Computed values

triclinic NaLi5Cl3Br3 (P1)
functional: BEEF-vdW
remark: doubtful: it includes the strain energy of another functional's geometry
mixing energy relative to Li2ClBr and Na2ClBr in the P-4m2 structure: 6.330 meV per atom